Computed values

r2SCAN+rVV10 with HSE06 band edges predicts that a hexagonal YCu5(10-10)/hexagonal CaIn2P2(0001) Schottky contact (remark: this method failed a lab check: a barrier's change between two metals on one substrate) has an E_c − E_F at the interface of 0.91 eV and an E_F − E_v at the interface of 0.23 eV.

r2SCAN gives Hf3ZrCo in Cmmm an abs. cross section per particle volume (small sphere in water, 400–700 nm) of 14 μm²/μm³ and an abs. cross section per particle volume (small sphere in water, 700–1350 nm) of 5.0 μm²/μm³.